{"formula": "La2Pt2InSnGe2", "sg": "Immm", "xc": "r2SCAN", "unit cell volume [Å³]": 734.1, "number of formula units Z": 4}
{"formula": "BeAlSiO3N", "sg": "P21/m", "xc": "PBEsol", "unit cell volume (Z = 2) [Å³]": 139.7}
{"formula": "Rb2Ag2ThO4", "sg": "C2/m", "xc": "LDA", "unit cell volume (Z = 2) [Å³]": 330.6, "volume per atom [Å³]": 18.37}
{"formula": "Y2FeC2", "sg": "C2/m", "xc": "r2SCAN+rVV10", "unit cell volume [Å³]": 316.8, "number of atoms in the cell": 20}
{"formula": "CsCl-type PdCa", "xc": "PBEsol", "unit cell volume (Z = 1) [Å³]": 41.82}
{"formula": "Cu2ZnSnS4", "sg": "Pmn21", "xc": "MACE-MPA-0 (machine-learned potential)", "unit cell volume [Å³]": 326.6, "number of atoms in the cell": 16}
{"formula": "ordered WHfSe3.5Te0.5", "sg": "P3m1", "xc": "PBE+D3(BJ)", "unit cell volume [Å³]": 269.1, "number of atoms in the cell": 12}
{"formula": "La4RuZn3", "sg": "Pmm2", "xc": "PBEsol", "unit cell volume (8 atoms) [Å³]": 200.1}
{"formula": "Zn2Sn2As3P", "sg": "C2", "xc": "r2SCAN+rVV10", "unit cell volume [Å³]": 388.3, "number of formula units Z": 2}
{"formula": "CsRbNaAlH6", "sg": "F-43m", "xc": "LAK", "unit cell volume [Å³]": 607.9, "number of atoms in the cell": 40}
{"formula": "MnFeCo2Pb2", "sg": "Pmc21", "xc": "PBEsol", "unit cell volume (Z = 2) [Å³]": 182.2}
{"formula": "Cs2CuBiCl6", "sg": "P4/mmm", "xc": "PBEsol", "unit cell volume (Z = 1) [Å³]": 289.6, "volume per atom [Å³]": 28.96}
{"formula": "NiAuSe4", "sg": "P2/m", "xc": "r2SCAN", "unit cell volume [Å³]": 129.4, "number of atoms in the cell": 6, "volume per atom [Å³]": 21.56}
{"formula": "Ca7CuPt2O12", "sg": "C2", "xc": "r2SCAN+rVV10", "unit cell volume [Å³]": 545.6, "number of atoms in the cell": 44}
{"formula": "rhombohedral antimony(III) selenide", "sg": "R-3m", "xc": "PBE+D4", "unit cell volume (hexagonal axes, Z = 3) [Å³]": 393.0, "volume per atom [Å³]": 26.20}
{"formula": "Cs2HgTe", "sg": "Fm-3m", "xc": "r2SCAN+rVV10", "unit cell volume [Å³]": 694.2, "number of atoms in the cell": 16}